First-principles data

r2SCAN+rVV10 predicts that 3R-AgInO2 has a G of 30 GPa and an E-modulus of 84 GPa.

r2SCAN+rVV10 gives C18H14Cl2N2Pt (C2/c) a distance to the convex hull of 206 meV atom⁻¹, a cohesive energy (E_coh) of 5.21 eV atom⁻¹, a crystallographic density Dx of 2.26 g/cc and a formation energy with SOC of -0.074 eV atom⁻¹.

DFT-r2SCAN predicts that monoclinic NaLi4TaO5 (C2/m, monoclinic) has a distance to the convex hull of 33 meV atom⁻¹, a cohesive energy (E_coh) of 5.13 eV atom⁻¹, a crystallographic density Dx of 4.54 g/cc and a formation energy with SOC of -2.444 eV atom⁻¹.

optB86b-vdW gives CaIrPtSi2 (P4/nmm) a D(E) averaged from about 0.4 eV below to about 0.4 eV above EF of 0.368 states/eV per atom.

r2SCAN+rVV10 predicts that monoclinic KZnSnTe3 (P2_1/m, monoclinic) has an average volume per atom of 33.5 A^3/atom.

DFT-r2SCAN predicts that orthorhombic Ti8WSn2 (Immm, orthorhombic) has a Sn 5p orbital occupancy per atom of 3.4 and a barycentre of the filled part of the Sn 5p band referenced to the Fermi energy of -3.07 eV.

DFT-r2SCAN gives tetragonal ordered Ta0.5Nb2.5Rh (P-4m2, tetragonal) a density of states at the Fermi level of 0.51 per eV per atom.

DFT-r2SCAN predicts that cubic Th3HgC (Pm-3m, cubic) has a Bader volume averaged over Th sites of 26.4 Å³, a Bader volume averaged over Hg sites of 36.4 Å³ and a Bader volume averaged over C sites of 14.8 Å³.

r2SCAN+rVV10 predicts that Cs2DyTmSe4 (P2/m) (remark: 4f levels left out) has a distance to the convex hull of 2 meV atom⁻¹ and a crystallographic density Dx of 6.05 g/cc.

DFT-PBEsol predicts that monoclinic InGa2AlN2P2 (Pm, monoclinic) has a theoretical VBM–CBM gap of 0.00 eV.

DFT-r2SCAN predicts that trigonal Sc3C2 (P-3m1, trigonal) has a lowest q = 0 optical phonon frequency ν_opt (minus sign if imaginary) of 132.0 cm⁻¹.

r2SCAN+U predicts that orthorhombic MnV2O5 (Cmcm, orthorhombic) has a K0 of 166 GPa.

r2SCAN+rVV10 predicts that rutile GeO2 (P4_2/mnm, tetragonal) has a K0 of 259 GPa. Measurements on GeO2 (P42/mnm) find a bulk modulus of 265 GPa (rutile).

DFT-r2SCAN gives trigonal SrPtV2O8 (P-3m1, trigonal) a Pt 5d orbital occupancy per atom of 7.4, an occupied Pt 5d band centre relative to the VBM of -4.00 eV, a V 3d orbital occupancy per atom of 3.0, an occupied V 3d band centre relative to the VBM of -3.68 eV, an O 2p orbital occupancy per atom of 4.9 and an occupied O 2p band centre relative to the VBM of -2.97 eV.

DFT-r2SCAN predicts that tetragonal TiNiAu (I4mm, tetragonal) has a Ti 3d orbital occupancy per atom of 2.9, a barycentre of the filled part of the Ti 3d band referenced to the Fermi energy of -2.37 eV, a Ni 3d orbital occupancy per atom of 8.9, a barycentre of the filled part of the Ni 3d band referenced to the Fermi energy of -1.89 eV, an Au 5d orbital occupancy per atom of 9.5 and a barycentre of the filled part of the Au 5d band referenced to the Fermi energy of -5.48 eV.

DFT-r2SCAN gives orthorhombic AlAsO4 (C222_1, orthorhombic) a distance to the convex hull of 12 meV atom⁻¹, a cohesive energy (E_coh) of 5.13 eV atom⁻¹ and a crystallographic density Dx of 3.03 g/cc. In the lab, AlAsO4 (P3121) shows a density of 3.25 g/cm³.

r2SCAN+rVV10 predicts that hexagonal WMo3Te2Se6 (P-6m2, hexagonal) has a Te 5p orbital occupancy per atom of 4.0, an occupied Te 5p band centre relative to the VBM of -3.26 eV, a Se 4p orbital occupancy per atom of 4.2 and an occupied Se 4p band centre relative to the VBM of -3.86 eV.

r2SCAN+rVV10 predicts that Tl2AgVSe4 (Fddd) has an occupied V 3d band centre relative to the VBM of -2.18 eV, a Se 4p orbital occupancy per atom of 4.5 and an occupied Se 4p band centre relative to the VBM of -2.23 eV.

DFT-PBEsol gives Sr2ZrNbO6 (Pm) (on the lattice of Sr2ZrTiO6) a theoretical VBM–CBM gap of 0.00 eV.

r2SCAN+U gives PuTa3O10 (Fddd) a distance to the convex hull of 0.0 meV atom⁻¹ and a crystallographic density Dx of 8.25 g/cc.

r2SCAN+U predicts that rhombohedral La2ZnFeO6 (R-3, rhombohedral) has a μ_Zn of -0.05 μ_B and a μ_Fe of 3.60 μ_B.

RPA@r2SCAN gives Ti2Rh (I4/mmm) a formation energy from the elements of -0.62 eV atom⁻¹.

r2SCANh gives ZnBeO2 (Pna21) an optical permittivity ε_opt of 3.40, a frequency of the lowest Γ-point optical mode of 130 cm⁻¹ and a highest phonon frequency at Γ with the non-analytical term correction of 931 cm⁻¹.

DFT-PBEsol gives orthorhombic HfTaAl2 (Cmmm, orthorhombic) (in the TiTaAl2 lattice) a room-temperature resistivity of 15.9 μΩ cm.

r2SCAN+rVV10 predicts that orthorhombic Cs2Hg3Se4 (Ibam, orthorhombic) has a K/G of 2.21, a longitudinal acoustic velocity of 2.42 km/s, a transverse speed of sound of 1.28 km/s, a Debye velocity of 1.44 km/s, a Debye temperature of 134 K and a minimum lattice thermal conductivity κ_min of 0.27 W m-1 K-1.

r2SCAN+rVV10 predicts that monoclinic CsUOBr4 (C2/m, monoclinic) has a largest local spin moment inside an integration sphere of 0.95 μ_B.

DFT-HSE06 predicts that trigonal BaCuO2 (P3_121, trigonal) has a theoretical VBM–CBM gap of 1.68 eV.

r2SCAN+rVV10 predicts that tetragonal Pd5SbSe2 (I4/mmm, tetragonal) has a volume-specific absorption cross-section σ_abs/V of a small sphere in H₂O (400–700 nm) of 19 μm²/μm³ and a volume-specific absorption cross-section σ_abs/V of a small sphere in H₂O (700–1350 nm) of 5.7 μm²/μm³.

r2SCAN+rVV10 predicts that trigonal PdO2 (P-3m1, trigonal) has an average volume per atom of 11.1 A^3/atom.

DFT-PBEsol predicts that Re2S2TeSe (Imm2) (1 + 1 superlattice) has a D(E) averaged from about 0.4 eV below to about 0.4 eV above EF of 0.188 states/eV per atom.

DFT-r2SCAN gives orthorhombic Pr3Cu4Sn4 (Immm, orthorhombic) a ρ (I ∥ a) at 300 K of 17 μΩ cm, a ρ (I ∥ b) at 300 K of 33 μΩ cm and a resistivity parallel to c at 300 K of 38 μΩ cm.

r2SCAN+rVV10 predicts that a vertical CaI2/BiTeBr heterostructure of monolayers has an interlayer binding energy of 8.08 meV/Å^2, a vertical distance between the layers of 3.65 Å and an interface dipole of -0.0357 eV.